Ba4Ir2CuZn (P-6m2) by r2SCAN+rVV10 → Bader partial charge averaged over Ba sites 0.84 e, Bader partial charge averaged over Ir sites -1.49 e, Bader partial charge averaged over Cu sites -0.29 e, Bader partial charge averaged over Zn sites -0.08 e
MgZn3 (R-3m) by r2SCAN → Bader partial charge averaged over Mg sites 1.57 e, Bader partial charge averaged over Zn sites -0.52 e
Ca2RhPdP2 (Pmc21) by r2SCAN → Bader partial charge averaged over Ca sites 1.43 e, Bader partial charge averaged over Rh sites -0.63 e, Bader partial charge averaged over Pd sites -0.59 e, Bader partial charge averaged over P sites -0.83 e
Cu5Al2 (Cccm) by r2SCAN → Bader partial charge averaged over Cu sites -0.62 e, Bader partial charge averaged over Al sites 1.55 e
SrNbF6 (C2) by r2SCAN → Bader partial charge averaged over Sr sites 1.77 e, Bader partial charge averaged over Nb sites 2.74 e, Bader partial charge averaged over F sites -0.75 e
Li3PaU2Se6 (C2/m) by r2SCAN → Bader partial charge averaged over Li sites 0.91 e, Bader partial charge averaged over Pa sites 1.91 e, Bader partial charge averaged over U sites 1.73 e, Bader partial charge averaged over Se sites -1.35 e
Ba2MgTeO6 (Fm-3m) by r2SCAN → Bader partial charge averaged over Ba sites 1.59 e, Bader partial charge averaged over Mg sites 1.78 e, Bader partial charge averaged over Te sites 3.40 e, Bader partial charge averaged over O sites -1.39 e
UO2(C2O4)·3H2O (P21/c) by r2SCAN+rVV10 → Bader partial charge averaged over U sites 3.11 e, Bader partial charge averaged over H sites 0.64 e, Bader partial charge averaged over C sites 1.77 e, Bader partial charge averaged over O sites -1.17 e
LaMgN3 (P-1) by r2SCAN → Bader partial charge averaged over La sites 1.80 e, Bader partial charge averaged over Mg sites 1.68 e, Bader partial charge averaged over N sites -1.16 e
InGa3N4 (P-43m) by r2SCAN → Bader partial charge averaged over In sites 1.54 e, Bader partial charge averaged over Ga sites 1.63 e, Bader partial charge averaged over N sites -1.61 e
Sc2Pd3 (Cmcm) by r2SCAN → Bader partial charge averaged over Sc sites 1.61 e, Bader partial charge averaged over Pd sites -1.07 e
Ba3Pd7Ga2 (R-3m) by r2SCAN → Bader partial charge averaged over Ba sites 1.20 e, Bader partial charge averaged over Pd sites -0.63 e, Bader partial charge averaged over Ga sites 0.41 e
LiBa4CuO4(CO3)2 (I-42m) by r2SCAN → Bader partial charge averaged over Li sites 0.92 e, Bader partial charge averaged over Ba sites 1.59 e, Bader partial charge averaged over Cu sites 1.15 e, Bader partial charge averaged over C sites 2.33 e, Bader partial charge averaged over O sites -1.31 e
Rb5AuAs2 (P63/mmc) by r2SCAN+rVV10 → Bader partial charge averaged over Rb sites 0.71 e, Bader partial charge averaged over Au sites -0.76 e, Bader partial charge averaged over As sites -1.39 e
ScCuZn11 (C2/m) by r2SCAN → Bader partial charge averaged over Sc sites 1.53 e, Bader partial charge averaged over Cu sites -0.33 e, Bader partial charge averaged over Zn sites -0.11 e
C15H18Cl2O (C2) by r2SCAN+rVV10 → Bader partial charge averaged over C sites 0.08 e, Bader partial charge averaged over H sites 0.03 e, Bader partial charge averaged over O sites -1.14 e, Bader partial charge averaged over Cl sites -0.25 e